{"compound": "O4SSb4Te", "space_group": "Cmmm, #65", "method": "SevenNet-0 (machine-learned potential)", "unit cell volume [Å³]": 356.1, "number of atoms in the cell": 20}
{"compound": "B2Fe", "space_group": "Pnma, #62", "method": "r²SCAN", "unit cell volume (Z = 4) [Å³]": 84.96, "volume per atom [Å³]": 7.080}
{"compound": "Cr2N", "space_group": "Pbcn", "method": "r²SCAN", "unit cell volume (12 atoms) [Å³]": 125.2, "volume per atom [Å³]": 10.43}
{"compound": "SiY", "space_group": "Fm-3m, #225", "method": "r2SCAN+rVV10", "unit cell volume [Å³]": 196.9, "number of atoms in the cell": 8}
{"compound": "YZnFeO4", "space_group": "R3m", "method": "GGA-PBEsol", "unit cell volume (hexagonal axes) [Å³]": 255.8, "number of formula units Z": 3, "volume per atom [Å³]": 12.18}
{"compound": "CdS4Sr3", "space_group": "Pm-3m, #221", "method": "SevenNet-l3i5+D3(BJ) (machine-learned potential)", "unit cell volume (Z = 1) [Å³]": 203.3}
{"compound": "Mo2Ta2W3", "space_group": "R-3m, #166", "method": "r²SCAN", "unit cell volume (hexagonal axes, 21 atoms) [Å³]": 342.3}
{"compound": "BaO6SrTi2", "space_group": "Amm2, #38", "method": "PBE+U", "remark": "doubtful", "unit cell volume (20 atoms) [Å³]": 256.8}
{"compound": "Li2ZnIn2Se4S", "space_group": "Cm", "method": "GGA-PBEsol", "unit cell volume (20 atoms) [Å³]": 485.6, "volume per atom [Å³]": 24.28}
{"compound": "CPbYb3", "space_group": "Pm-3m, #221", "method": "GGA-PBEsol", "remark": "doubtful: two programs disagree under PBEsol", "unit cell volume (5 atoms) [Å³]": 116.7}
{"compound": "kyawthuite (SbBiO4)", "space_group": "C2/c", "method": "r²SCAN", "unit cell volume (24 atoms) [Å³]": 323.2}
{"compound": "Mg3O4Zn", "space_group": "Pm-3m, #221", "method": "GGA-PBEsol", "unit cell volume [Å³]": 75.58, "number of formula units Z": 1}